Computed values

crystal & space group & functional & result \\
\hline
Ni15Al4Si & P4/mmm & r²SCAN & closest Ni–Ni contact distance 2.44 Å; Ni–Si nearest-neighbor distance 2.44 Å; Ni–Al nearest-neighbor distance 2.48 Å \\
Sc4MgRuGa2 & R-3m & r²SCAN & Sc–Ru nearest-neighbor distance 2.66 Å; Sc–Ga nearest-neighbor distance 2.79 Å; Sc–Mg nearest-neighbor distance 2.99 Å \\
YAg7Al5 & Imm2 & r²SCAN & Ag–Al nearest-neighbor distance 2.64 Å; closest Al–Al contact distance 2.66 Å; Y–Ag nearest-neighbor distance 3.07 Å \\
LaRu2SnP & P4/nmm & r²SCAN & Ru–P nearest-neighbor distance 2.34 Å; Ru–Sn nearest-neighbor distance 2.72 Å; La–Ru nearest-neighbor distance 3.18 Å \\
YNiGaAl$_3$ & Cmcm & r²SCAN & Ni–Ga nearest-neighbor distance 2.31 Å; Ni–Al nearest-neighbor distance 2.38 Å; Ga–Al nearest-neighbor distance 2.84 Å; Y–Ga nearest-neighbor distance 2.92 Å \\
BaSr$_5$Mg$_4$ & P4/mmm & r²SCAN & Sr–Mg nearest-neighbor distance 3.63 Å; closest Ba–Ba contact distance 4.22 Å \\
CuFe$_2$H$_2$As$_2$O$_{10}$ & P-1 & r2SCAN+U & H–O nearest-neighbor distance 0.99 Å; As–O nearest-neighbor distance 1.66 Å; Cu–O nearest-neighbor distance 1.90 Å; Fe–O nearest-neighbor distance 1.91 Å \\
TlMg$_4$Mn$_6$O$_{15}$ & R32 & r2SCAN+U & Mn–O nearest-neighbor distance 1.91 Å; Mg–O nearest-neighbor distance 2.08 Å; Tl–O nearest-neighbor distance 3.14 Å \\
sodium pentasulfide & Pnma & r²SCAN & closest S–S contact distance 2.07 Å; Na–S nearest-neighbor distance 2.86 Å \\
C$_6$HN$_2$OS$_4$ & Fdd2 & r2SCAN+rVV10 & C–H nearest-neighbor distance 1.08 Å; C–O nearest-neighbor distance 1.25 Å; C–N nearest-neighbor distance 1.33 Å; closest C–C contact distance 1.39 Å; N–S nearest-neighbor distance 1.61 Å; C–S nearest-neighbor distance 1.72 Å \\
ErMo$_6$S$_8$ & R-3 & r²SCAN & Mo–S nearest-neighbor distance 2.41 Å; Er–S nearest-neighbor distance 2.67 Å \\
K$_3$Sc$_2$HfTe$_6$ & C2/m & r2SCAN+rVV10 & Hf–Te nearest-neighbor distance 2.92 Å; Sc–Te nearest-neighbor distance 2.95 Å; K–Te nearest-neighbor distance 3.43 Å \\